{"formula": "monoclinic PbGeCl4", "sg": "C2/m", "xc": "GGA-PBEsol", "unit cell volume [Å³]": 300.8, "number of atoms in the cell": 12}
{"formula": "tetragonal BiAlPAs", "sg": "P-4m2", "xc": "HSE06 hybrid DFT", "unit cell volume [Å³]": 219.7, "number of formula units Z": 2, "volume per atom [Å³]": 27.46}
{"formula": "orthorhombic TaMnB2", "sg": "Amm2", "xc": "GGA-PBEsol", "unit cell volume (Z = 2) [Å³]": 77.71}
{"formula": "tetragonal ErTaOs2", "sg": "P4/mmm", "xc": "GGA-PBEsol", "unit cell volume [Å³]": 68.40, "number of atoms in the cell": 4}
{"formula": "trigonal KEuPt2P2", "sg": "P-3m1", "xc": "r2SCAN meta-GGA", "unit cell volume [Å³]": 134.2, "number of atoms in the cell": 6, "volume per atom [Å³]": 22.37}
{"formula": "tetragonal YPd8", "sg": "I4/mmm", "xc": "r2SCAN meta-GGA", "unit cell volume [Å³]": 286.7, "number of formula units Z": 2}
{"formula": "tetragonal CrNiPt2", "sg": "P4/mmm", "xc": "r2SCAN meta-GGA", "unit cell volume [Å³]": 54.64, "number of formula units Z": 1}
{"formula": "InSnSb", "sg": "P3m1", "xc": "GGA-PBEsol", "unit cell volume [Å³]": 85.13, "number of formula units Z": 1}